Computed values

Within an optimally tuned hybrid (PBE-based, with a spin-orbit correction), Al1 N1 O2 Zn2 (space group Cmc2<sub>1</sub>) is found to have a calculated excess of the least direct gap over the band gap, by the optimally tuned hybrid of 0.00 eV.